First-principles data

With r²SCAN0, we obtain for PbHg2ZnTe4 (Pmm2) a unit cell volume of 285.7 Å³ and a number of formula units Z of 1.

Calculations on CuIrS4 (P2/m, monoclinic) with PBEsol yield a conventional cell volume (6 atoms) of 102.2 Å³.

With PBEsol, we obtain for Al5CuW2 (P4/mmm, tetragonal) a volume of the conventional unit cell of 115.3 Å³ and a number of atoms in the cell of 8.

Calculations on Mo7Nb (P4/mmm, tetragonal) with revTPSS yield a unit-cell volume (8 atoms) of 126.0 Å³ and a volume per atom of 15.75 Å³.